Simulation summary

Co3Au3Sn2 in R-3m
functional: PBEsol
remark: another spin order may be lower
total magnetic moment per formula unit: 3.49 μB

U$_2$Os$_2$C in Pmmm
functional: r2SCAN
total magnetic moment per formula unit: 0.00 μB